First-principles data

Y2Ti2O7 (110) (Fd-3m) on top of Ga2AsP (100) (P-4m2) [zincblende (110)] by r²SCAN+rVV10 with HSE06 band edges => band offset VBM(Y2Ti2O7) − VBM(Ga2AsP) -3.27 eV, band offset CBM(Y2Ti2O7) − CBM(Ga2AsP) -0.52 eV
Mg2SSe (space group R-3m), S_Se center, at the chemical potential limit most favorable to the defect by r²SCAN with HSE06 band edges => defect formation energy ΔHD,q (q = 0, EF = EV) 0.08 eV
Heusler NbCo2Al (space group Fm-3m), neutral Al-on-Nb antisite, 32-atom cell by GGA-PBEsol => average outward breathing displacement of the defect's nearest neighbours -0.007 Å, displacement d_max of the most displaced host atom 0.018 Å
AlBiBr6 (space group P-1) by r²SCAN+rVV10 => square root of the a-axis mean-square displacement of Br at 298 K 0.179 Å, rms vibrational amplitude of Br in the b direction at 298 K 0.184 Å, root-mean-square displacement of bromine along the c axis at 298 K 0.181 Å
Ga2GeMgN4 (space group I-42m) by DFT-LDA => harmonic average of the effective mass of holes over crystal directions 0.498 m_e
Ag2Br6Cs2Mn (space group R-3m) by r²SCAN+U+rVV10 shifted to the HSE06 gap => ordinary index no at 589 nm (E ⊥ c) 1.99, refractive index n in the crystallographic c direction at λ = 589 nm 1.89
Al3Rh (space group Pm-3m) by GGA-PBEsol (remark: without LO-TO splitting) => highest phonon wavenumber at q = 0 (without LO–TO splitting) 371 cm-1
Al2Ge2O7 (space group C2/m) by SevenNet-l3i5 (machine-learned potential) => Hill shear modulus 64.62 GPa, VRH-averaged elastic modulus E 170.8 GPa, Poisson's ratio (Voigt–Reuss–Hill average) 0.322, polycrystalline longitudinal sound velocity 7.601 km/s, polycrystalline transverse sound velocity 3.899 km/s, Debye temperature ΘD from the average sound velocity 583.7 K
Ag4O5Te (space group I-4m2) by r²SCAN => B0 80 GPa
CoKO8S2 (space group P-1) by r²SCAN+U => shortest S–O distance 1.45 Å, shortest Co–O distance 1.93 Å, shortest K–O distance 2.88 Å
LaRb3Te6Y2 (space group C2/m) by r²SCAN+rVV10 => modulus of rigidity (G) 18.1 GPa, Young's modulus E 45.4 GPa, Poisson's ratio ν 0.25, crystal density 4.87 g cm⁻³, hydrostatic bulk modulus 30.5 GPa, universal elastic anisotropy index 1.0
BCaO4Sc (space group Pnma), (010) surface by r²SCAN => surface formation energy 0.9 J/m²